Computed values

compound, symmetry, functional, Bader volume averaged over W sites [Å³], Bader volume averaged over B sites [Å³]
hR24-WB3, R-3m, r2SCAN meta-GGA, 11.8, 8.2